DFT results

DFT-r2SCAN run on ScHfN₂ (P6₃/mmc, #194) finished: bare conduction-electron plasma energy E_p = 4.97 eV, lowest of the three principal unscreened plasma energies = 4.20 eV, lowest plasmon frequency = 2.33 eV, threshold photon energy ħω_ib for interband absorption = 1.32 eV, transparency bandwidth above the plasmon resonance = 0.00 eV, −Re(ε)/Im(ε) at a wavelength of 633 nm = 0.25
DFT-r2SCAN run on ZrPdZn₂ (Pmmn, #59) finished: bare conduction-electron plasma energy E_p = 3.47 eV, lowest of the three principal unscreened plasma energies = 2.80 eV, lowest plasmon frequency = 13.90 eV, percentage of solar radiation absorbed by an opaque slab = 47 %, VLT (10 nm film) = 22 %, energy width ΔE of the hyperbolic window = 0.00 eV
DFT-r2SCAN run on Pd₆Ga₂P (P6̄2m, #189) finished: bare conduction-electron plasma energy E_p = 4.63 eV, lowest of the three principal unscreened plasma energies = 4.14 eV, lowest plasmon frequency = 15.77 eV, percentage of solar radiation absorbed by an opaque slab = 43 %, VLT (10 nm film) = 18 %, energy width ΔE of the hyperbolic window = 0.00 eV
DFT-r2SCAN run on Ba₃GaAlSi₂ (Imm2, #44) finished: bare conduction-electron plasma energy E_p = 2.11 eV, lowest of the three principal unscreened plasma energies = 0.66 eV, lowest plasmon frequency = 10.67 eV, percentage of solar radiation absorbed by an opaque slab = 60 %, VLT (10 nm film) = 34 %, energy width ΔE of the hyperbolic window = 0.28 eV
DFT-r2SCAN run on La₃Cu₂Sn₇ (Cmmm, #65) finished: bare conduction-electron plasma energy E_p = 3.68 eV, lowest of the three principal unscreened plasma energies = 2.74 eV, lowest plasmon frequency = 12.94 eV, −Re(ε)/Im(ε) at a wavelength of 633 nm = 0.23, percentage of solar radiation absorbed by an opaque slab = 35 %, VLT (10 nm film) = 22 %
DFT-r2SCAN run on RuIrPdPt (P4mm, #99) finished: bare conduction-electron plasma energy E_p = 6.76 eV, lowest of the three principal unscreened plasma energies = 5.30 eV, −Re(ε)/Im(ε) at a wavelength of 633 nm = 1.1, percentage of solar radiation absorbed by an opaque slab = 20 %, VLT (10 nm film) = 11 %, energy width ΔE of the hyperbolic window = 0.00 eV
DFT-r2SCAN run on Zr3Mn2In3 (P-62m) finished: bare conduction-electron plasma energy E_p = 3.16 eV, lowest of the three principal unscreened plasma energies = 2.33 eV, lowest plasmon frequency = 14.28 eV, −Re(ε)/Im(ε) at a wavelength of 633 nm = 0.04, percentage of solar radiation absorbed by an opaque slab = 44 %, VLT (10 nm film) = 25 %
DFT-r2SCAN run on WMnFe4 (F-43m) finished: bare conduction-electron plasma energy E_p = 3.78 eV, lowest plasmon frequency = 9.53 eV, percentage of solar radiation absorbed by an opaque slab = 40 %, VLT (10 nm film) = 14 %, mean interband ε″ (800–2500 nm) = 40
DFT-r2SCAN run on Sr₃Pd₂Zn₃ (Cmcm, #63) finished: bare conduction-electron plasma energy E_p = 3.18 eV, lowest of the three principal unscreened plasma energies = 2.31 eV, lowest plasmon frequency = 6.46 eV, −Re(ε)/Im(ε) at a wavelength of 633 nm = 0.52, percentage of solar radiation absorbed by an opaque slab = 35 %, VLT (10 nm film) = 34 %
DFT-r2SCAN run on WPt₁₄Cu (P4/mmm, #123) finished: bare conduction-electron plasma energy E_p = 4.58 eV, lowest of the three principal unscreened plasma energies = 3.77 eV, −Re(ε)/Im(ε) at a wavelength of 633 nm = 0.82, percentage of solar radiation absorbed by an opaque slab = 24 %, VLT (10 nm film) = 14 %, energy width ΔE of the hyperbolic window = 0.00 eV
DFT-r2SCAN run on SrMgAu₂ (R3̄m, #166) finished: bare conduction-electron plasma energy E_p = 5.59 eV, lowest of the three principal unscreened plasma energies = 3.91 eV, lowest plasmon frequency = 7.50 eV, −Re(ε)/Im(ε) at a wavelength of 633 nm = 0.96, percentage of solar radiation absorbed by an opaque slab = 34 %, VLT (10 nm film) = 42 %
r²SCAN+rVV10 run on La₈Sn₃Te₄S (R3̄m, #166) finished: bare conduction-electron plasma energy E_p = 2.83 eV, lowest plasmon frequency = 13.43 eV, percentage of solar radiation absorbed by an opaque slab = 64 %, VLT (10 nm film) = 42 %, energy width ΔE of the hyperbolic window = 0.00 eV, mean interband ε″ (800–2500 nm) = 7.3
r²SCAN+rVV10 run on Hf₃Bi₂Te₂ (C2/m, #12) finished: bare conduction-electron plasma energy E_p = 3.45 eV, lowest of the three principal unscreened plasma energies = 1.24 eV, lowest plasmon frequency = 17.32 eV, percentage of solar radiation absorbed by an opaque slab = 54 %, VLT (10 nm film) = 34 %, energy width ΔE of the hyperbolic window = 0.33 eV
r²SCAN+rVV10 run on Sr₃YS₄ (Cmmm, #65) finished: bare conduction-electron plasma energy E_p = 3.39 eV, lowest of the three principal unscreened plasma energies = 3.20 eV, lowest plasmon frequency = 1.61 eV, transparency bandwidth above the plasmon resonance = 2.32 eV, percentage of solar radiation absorbed by an opaque slab = 67 %, VLT (10 nm film) = 95 %
r²SCAN+rVV10 run on Dy₆FeSb₂ (P6̄2m, #189) finished: bare conduction-electron plasma energy E_p = 2.03 eV, lowest of the three principal unscreened plasma energies = 1.87 eV, lowest plasmon frequency = 14.39 eV, percentage of solar radiation absorbed by an opaque slab = 51 %, VLT (10 nm film) = 37 %, energy width ΔE of the hyperbolic window = 0.00 eV
DFT-r2SCAN run on CaCu2Ga5 (Immm) finished: bare conduction-electron plasma energy E_p = 5.66 eV, lowest of the three principal unscreened plasma energies = 4.92 eV, lowest plasmon frequency = 13.81 eV, −Re(ε)/Im(ε) at a wavelength of 633 nm = 0.26, percentage of solar radiation absorbed by an opaque slab = 31 %, VLT (10 nm film) = 12 %
DFT-r2SCAN run on Ba₂CuAu₆Si (R3̄m, #166) finished: bare conduction-electron plasma energy E_p = 4.26 eV, lowest of the three principal unscreened plasma energies = 3.18 eV, lowest plasmon frequency = 9.42 eV, −Re(ε)/Im(ε) at a wavelength of 633 nm = 0.34, percentage of solar radiation absorbed by an opaque slab = 42 %, VLT (10 nm film) = 34 %
DFT-r2SCAN run on Sc₃RhPdGa₃Ge (P6̄, #174) finished: bare conduction-electron plasma energy E_p = 3.33 eV, lowest of the three principal unscreened plasma energies = 2.61 eV, lowest plasmon frequency = 14.86 eV, percentage of solar radiation absorbed by an opaque slab = 46 %, VLT (10 nm film) = 24 %, energy width ΔE of the hyperbolic window = 0.00 eV
DFT-r2SCAN run on Y₆Ge₂SbS₃ (C2/m, #12) finished: bare conduction-electron plasma energy E_p = 3.17 eV, lowest of the three principal unscreened plasma energies = 3.01 eV, lowest plasmon frequency = 16.04 eV, percentage of solar radiation absorbed by an opaque slab = 63 %, VLT (10 nm film) = 44 %, energy width ΔE of the hyperbolic window = 0.00 eV
DFT-r2SCAN run on B2 YbZn (Pm-3m) finished: bare conduction-electron plasma energy E_p = 4.43 eV, lowest plasmon frequency = 11.71 eV, −Re(ε)/Im(ε) at a wavelength of 633 nm = 0.70, percentage of solar radiation absorbed by an opaque slab = 35 %, VLT (10 nm film) = 40 %, mean interband ε″ (800–2500 nm) = 43
DFT-r2SCAN run on Mg₂PdSn₂ (C2/m, #12) finished: bare conduction-electron plasma energy E_p = 4.13 eV, lowest of the three principal unscreened plasma energies = 3.48 eV, lowest plasmon frequency = 13.54 eV, percentage of solar radiation absorbed by an opaque slab = 40 %, VLT (10 nm film) = 17 %, energy width ΔE of the hyperbolic window = 0.00 eV
DFT-r2SCAN run on Co6Ge2P (P-62m) finished: bare conduction-electron plasma energy E_p = 2.35 eV, lowest of the three principal unscreened plasma energies = 1.81 eV, lowest plasmon frequency = 20.83 eV, −Re(ε)/Im(ε) at a wavelength of 633 nm = 0.07, percentage of solar radiation absorbed by an opaque slab = 43 %, VLT (10 nm film) = 23 %
DFT-r2SCAN run on MnRh₂Al₃ (P4/mmm, #123) finished: bare conduction-electron plasma energy E_p = 4.47 eV, lowest of the three principal unscreened plasma energies = 4.23 eV, lowest plasmon frequency = 19.88 eV, percentage of solar radiation absorbed by an opaque slab = 45 %, VLT (10 nm film) = 28 %, energy width ΔE of the hyperbolic window = 0.00 eV
DFT-r2SCAN run on Co2NiGe (I4/mmm) finished: bare conduction-electron plasma energy E_p = 6.08 eV, lowest of the three principal unscreened plasma energies = 5.96 eV, lowest plasmon frequency = 18.68 eV, −Re(ε)/Im(ε) at a wavelength of 633 nm = 0.18, percentage of solar radiation absorbed by an opaque slab = 36 %, VLT (10 nm film) = 23 %
DFT-r2SCAN run on LaScGaAl (F4̄3m, #216) finished: bare conduction-electron plasma energy E_p = 3.93 eV, lowest plasmon frequency = 5.25 eV, threshold photon energy ħω_ib for interband absorption = 0.33 eV, −Re(ε)/Im(ε) at a wavelength of 633 nm = 0.06, percentage of solar radiation absorbed by an opaque slab = 40 %, VLT (10 nm film) = 18 %
DFT-r2SCAN run on ScMgRuPd (P4mm, #99) finished: bare conduction-electron plasma energy E_p = 4.61 eV, lowest of the three principal unscreened plasma energies = 4.16 eV, lowest plasmon frequency = 8.99 eV, −Re(ε)/Im(ε) at a wavelength of 633 nm = 0.51, percentage of solar radiation absorbed by an opaque slab = 40 %, VLT (10 nm film) = 34 %
DFT-r2SCAN run on LaPd₂Sn₂ (I4/mmm, #139) finished: bare conduction-electron plasma energy E_p = 5.13 eV, lowest of the three principal unscreened plasma energies = 4.65 eV, lowest plasmon frequency = 12.38 eV, −Re(ε)/Im(ε) at a wavelength of 633 nm = 0.12, percentage of solar radiation absorbed by an opaque slab = 45 %, VLT (10 nm film) = 45 %
DFT-r2SCAN run on La₂Zn₄InGa₃ (P4̄m2, #115) finished: bare conduction-electron plasma energy E_p = 4.83 eV, lowest of the three principal unscreened plasma energies = 3.61 eV, lowest plasmon frequency = 13.08 eV, percentage of solar radiation absorbed by an opaque slab = 40 %, VLT (10 nm film) = 19 %, energy width ΔE of the hyperbolic window = 0.00 eV
DFT-r2SCAN run on La₂Mg₄PdAu (Amm2, #38) finished: bare conduction-electron plasma energy E_p = 3.19 eV, lowest of the three principal unscreened plasma energies = 2.66 eV, lowest plasmon frequency = 10.93 eV, −Re(ε)/Im(ε) at a wavelength of 633 nm = 0.42, percentage of solar radiation absorbed by an opaque slab = 37 %, VLT (10 nm film) = 25 %
DFT-r2SCAN run on CaRh₃Ge₇ (R3̄c, #167) finished: bare conduction-electron plasma energy E_p = 2.76 eV, lowest of the three principal unscreened plasma energies = 2.16 eV, lowest plasmon frequency = 17.63 eV, percentage of solar radiation absorbed by an opaque slab = 46 %, VLT (10 nm film) = 19 %, energy width ΔE of the hyperbolic window = 0.00 eV
DFT-r2SCAN run on Ru₂Rh₄Pt₃ (C2/m, #12) finished: bare conduction-electron plasma energy E_p = 5.73 eV, lowest of the three principal unscreened plasma energies = 5.07 eV, −Re(ε)/Im(ε) at a wavelength of 633 nm = 0.96, percentage of solar radiation absorbed by an opaque slab = 18 %, VLT (10 nm film) = 10 %, energy width ΔE of the hyperbolic window = 0.00 eV
DFT-r2SCAN run on Zr2Pd4Pt (C2/m) finished: bare conduction-electron plasma energy E_p = 3.68 eV, lowest of the three principal unscreened plasma energies = 3.29 eV, lowest plasmon frequency = 10.04 eV, percentage of solar radiation absorbed by an opaque slab = 48 %, VLT (10 nm film) = 24 %, energy width ΔE of the hyperbolic window = 0.00 eV